DFT (r2SCAN) run on Li2S2O7 (Pnma) finished: E_hull = 0.0 meV per atom, atomisation energy per atom = 4.40 eV/atom, density ρ = 2.40 g cm⁻³
DFT (r2SCAN) run on BiTa3(PO4)6 (No. 146) finished: E_hull = 0.0 meV per atom, atomisation energy per atom = 5.94 eV/atom, density ρ = 4.43 g cm⁻³, spin-orbit-corrected formation energy per atom = -2.554 eV/atom
DFT (r2SCAN) run on diamond-cubic germanium (No. 227) finished: E_hull = 0.0 meV per atom, atomisation energy per atom = 3.88 eV/atom, density ρ = 5.29 g cm⁻³; vs experiment: cohesive energy 376.6 kJ/mol (atomisation enthalpy), density 5.36 g/cm³ (298 K)
r2SCAN+rVV10 run on V2Se9 (No. 15) finished: E_hull = 0.0 meV per atom, atomisation energy per atom = 3.58 eV/atom, density ρ = 4.98 g cm⁻³
r2SCAN+rVV10 run on KPbCl3 (No. 63) finished: E_hull = 26 meV per atom, atomisation energy per atom = 3.38 eV/atom, density ρ = 3.96 g cm⁻³, spin-orbit-corrected formation energy per atom = -1.721 eV/atom
r2SCAN+rVV10 run on CsAgSe4 (No. 19) finished: E_hull = 0.0 meV per atom, atomisation energy per atom = 2.94 eV/atom, density ρ = 5.14 g cm⁻³
r2SCAN+U run on CsV(SO4)2 (No. 148) finished: E_hull = 0.0 meV per atom, density ρ = 3.42 g cm⁻³
r2SCAN+rVV10 run on C8H4Cu2IN5 (No. 15) finished: E_hull = 275 meV per atom, atomisation energy per atom = 5.12 eV/atom, density ρ = 2.87 g cm⁻³, spin-orbit-corrected formation energy per atom = 0.117 eV/atom
DFT (r2SCAN) run on Al(TeO3)F (No. 14) finished: E_hull = 0.0 meV per atom, atomisation energy per atom = 4.89 eV/atom, density ρ = 5.04 g cm⁻³, spin-orbit-corrected formation energy per atom = -2.334 eV/atom
r2SCAN+rVV10 run on NaAgPbBr4 (No. 74) finished: E_hull = 42 meV per atom, atomisation energy per atom = 2.95 eV/atom, density ρ = 4.99 g cm⁻³, spin-orbit-corrected formation energy per atom = -1.006 eV/atom
r2SCAN+rVV10 run on KPt2Se3 (R-3m) finished: E_hull = 0.0 meV per atom, atomisation energy per atom = 4.26 eV/atom, density ρ = 7.41 g cm⁻³, spin-orbit-corrected formation energy per atom = -0.693 eV/atom
r2SCAN+rVV10 run on Cs2ZnPH (P21/m) finished: E_hull = 28 meV per atom, atomisation energy per atom = 2.27 eV/atom, density ρ = 4.12 g cm⁻³
DFT (r2SCAN) run on K3Bi3SnO8 (No. 166) finished: E_hull = 103 meV per atom, atomisation energy per atom = 3.83 eV/atom, density ρ = 6.16 g cm⁻³, spin-orbit-corrected formation energy per atom = -1.379 eV/atom
r2SCAN+rVV10 run on CsCdCmTe3 (No. 63) finished: E_hull = 0.0 meV per atom, atomisation energy per atom = 3.55 eV/atom, density ρ = 6.43 g cm⁻³, net magnetic moment = 0.00 μB per formula unit, spin-orbit-corrected formation energy per atom = -1.238 eV/atom
r2SCAN+rVV10 run on NH4CH2NS2 (Pca21) finished: E_hull = 28 meV per atom, atomisation energy per atom = 3.68 eV/atom, density ρ = 1.55 g cm⁻³
DFT (r2SCAN) run on CaPdF6 (No. 163) finished: E_hull = 0.0 meV per atom, atomisation energy per atom = 3.96 eV/atom, density ρ = 3.84 g cm⁻³; vs experiment: CaPdF6 (LiSbF6 type, R-3): density 3.8 g/cm³ (direct density measurement)